Q: What does PET-MAD-S 1.6 (machine-learned potential) give for the lithium rhodium silicide LiRh₆Si₄ (space group P6̄m2, no. 187)?
A: The unit cell volume (Z = 1) is 152.9 Å³.

Q: What does HSE06 hybrid DFT give for the barium scandium aluminum oxide Ba₃ScAlO₆ (space group Cmmm, no. 65)?
A: The unit cell volume (44 atoms) is 687.1 Å³ and the volume per atom is 15.61 Å³.

Q: What does r2SCAN meta-GGA give for Be3HgZn2Te6 (space group Cm)?
A: The unit cell volume (24 atoms) is 638.3 Å³ and the volume per atom is 26.60 Å³.

Q: What does MACE-MPA-0 (machine-learned potential) give for θ-Ga₂Cu?
A: The cell volume V is 47.33 Å³ and the number of atoms in the cell is 3.

Task: estimate the r2SCAN+rVV10 result for ThAc₂O₄Br₂ (space group P3̄m1, no. 164).
Answer: conventional cell volume (9 atoms) 199.7 Å³

Task: estimate the r2SCAN meta-GGA result for Ag₂KSbS₄ (space group I4̄2m, no. 121).
Answer: cell volume (Z = 2) 406.2 Å³

Task: estimate the MACE-MPA-0 (machine-learned potential) result for CoNiSn2 (space group Pmm2) (remark: doubtful: it relaxed to a cell whose proportions differ from the given one's by over 8%).
Answer: volume of the conventional unit cell (Z = 1) 67.60 Å³

Q: What does r2SCAN meta-GGA give for Al₃Zn₅Cu₂Ni₈Ta₂ (space group P4/mmm, no. 123)?
A: The conventional cell volume is 249.2 Å³ and the number of atoms in the cell is 20.

Q: What does r2SCAN+rVV10 give for K2Ga3Te4 (space group C2/m)?
A: The cell volume V is 1210 Å³ and the number of formula units Z is 4.

Q: What does DFT (PBE) give for LiCaSn2 (space group F-43m)?
A: The volume of the conventional unit cell (Z = 4) is 430.6 Å³.

Task: estimate the DFT-LDA result for the potassium sodium copper arsenide KNaCuAs (space group Ama2, no. 40).
Answer: conventional cell volume 365.3 Å³ and number of atoms in the cell 16

Q: What does PET-OMat-S (machine-learned potential) give for the Ni-In-Al compound Ni₃InAl₂ (space group P4/mmm, no. 123)?
A: The unit cell volume is 79.21 Å³, the number of formula units Z is 1 and the volume per atom is 13.20 Å³.